With r2SCAN, we obtain for RuCrBaH7 (P42/mmc, no. 131) a unit cell volume of 223.6 Å³, a number of formula units Z of 2 and a volume per atom of 11.18 Å³.
Calculations on Cs5SbI2 (P4/mmm, no. 123) with optB86b-vdW yield a unit cell volume (8 atoms) of 382.2 Å³ and a volume per atom of 47.78 Å³.
With r2SCAN+U, we obtain for CoZnF6 (R-3, no. 148) a cell volume (hexagonal axes, 24 atoms) of 270.0 Å³.
Calculations on Ir3MgCa2Ge4 (P-4m2, no. 115) with r2SCAN yield a conventional cell volume of 186.3 Å³ and a number of formula units Z of 1.
With r2SCAN, we obtain for AgInGeS4 (I-4) a unit cell volume of 347.6 Å³ and a number of atoms in the cell of 14.
Calculations on AgCsPo (Cmcm, no. 63) with PBE yield a conventional cell volume of 572.6 Å³, a number of atoms in the cell of 12 and a volume per atom of 47.72 Å³.
With r2SCAN, we obtain for OsTi2O6 (P-421m, no. 113) a cell volume V (Z = 2) of 190.3 Å³.
Calculations on YAgS2 (Pnma) with r2SCAN yield a cell volume of 365.1 Å³ and a number of formula units Z of 4.
With r2SCAN+U+rVV10, we obtain for Mo2CoF12 (P-1, no. 2) a conventional cell volume of 193.4 Å³ and a number of formula units Z of 1.
Calculations on AgGaP2Se6 (Pbca) with r2SCAN+rVV10 yield a unit cell volume of 2053 Å³, a number of atoms in the cell of 80 and a volume per atom of 25.66 Å³.
With r2SCAN, we obtain for Rh5IrS8 (F-43m) a cell volume of 940.8 Å³, a number of atoms in the cell of 56 and a volume per atom of 16.80 Å³.
Calculations on CaScSb (P4/nmm) with r2SCAN+SOC yield a cell volume (Z = 2) of 163.0 Å³ and a volume per atom of 27.16 Å³.
Calculations on Si2CO6 (C2, no. 5) with MACE-MPA-0 (machine-learned potential) yield a unit cell volume (18 atoms) of 193.0 Å³.
Calculations on aluminate sodalite Al6Sr4O12Se with r2SCAN yield a volume of the unit cell (46 atoms) of 809.1 Å³ and a volume per atom of 17.59 Å³.
With r2SCAN, we obtain for SnSi5 (P2/m, no. 10) a volume of the unit cell of 1583 Å³ and a number of atoms in the cell of 72.
With rev-vdW-DF2, we obtain for Ti3Te4 (R-3m, no. 166) a volume of the conventional unit cell (hexagonal axes) of 523.1 Å³ and a number of atoms in the cell of 21.
Calculations on CuPtBa2Sb2 (P-6m2, no. 187) with r2SCAN yield a cell volume V (Z = 1) of 177.9 Å³ and a volume per atom of 29.65 Å³.
Calculations on Ti2SrCaO6 (P4mm, no. 99) with SevenNet-l3i5 (machine-learned potential) yield a cell volume of 122.1 Å³ and a number of formula units Z of 1.
With r2SCAN, we obtain for ZnMo3 (Pm-3n, no. 223) a unit cell volume of 119.7 Å³ and a number of formula units Z of 2.
With r2SCAN, we obtain for AlCuZr (Imm2, no. 44) a unit-cell volume (12 atoms) of 201.1 Å³ and a volume per atom of 16.76 Å³.
Calculations on ZnPt6Mn2 (P42/mnm, no. 136) with r2SCAN yield a cell volume (Z = 2) of 266.6 Å³.
With r2SCAN, we obtain for RuY2P (Amm2, no. 38) a unit cell volume of 167.3 Å³ and a number of formula units Z of 2.
Calculations on Ta2AlCo5 (C222) with PBEsol yield a volume of the unit cell of 195.6 Å³ and a number of atoms in the cell of 16.
Calculations on 2H-CuAlO2 with PET-OMat-S (machine-learned potential) yield a unit cell volume (8 atoms) of 81.59 Å³.
Calculations on ZrCdCu2Se4 (I-42m, no. 121) with SevenNet-l3i5 (machine-learned potential) yield a unit cell volume of 405.9 Å³ and a number of formula units Z of 2.
Calculations on NiMn2SrP2 (P-3m1, no. 164) with r2SCAN yield a unit cell volume of 100.3 Å³, a number of atoms in the cell of 6 and a volume per atom of 16.72 Å³.
With PBE, we obtain for Cu19Au7Fe2 (P4mm, no. 99) a volume of the unit cell of 379.1 Å³, a number of formula units Z of 1 and a volume per atom of 13.54 Å³.
Calculations on MoHfN2 (C2/m, no. 12) with vdW-DF-cx yield a volume of the unit cell (16 atoms) of 170.7 Å³.
With PET-OMat-S (machine-learned potential), we obtain for SnInNi2 (P4/mmm, no. 123) a volume of the conventional unit cell (Z = 1) of 63.18 Å³ and a volume per atom of 15.80 Å³.
Calculations on Lu8Si8O27 (P1) with r2SCAN yield a cell volume of 551.3 Å³ and a number of atoms in the cell of 43.
With SG4, we obtain for BaYTeSeH (Pmmm) a cell volume V (5 atoms) of 139.4 Å³.
Calculations on ZnCs4Cl6 (Im-3m, no. 229) with PBE yield a conventional cell volume (Z = 2) of 967.1 Å³ and a volume per atom of 43.96 Å³.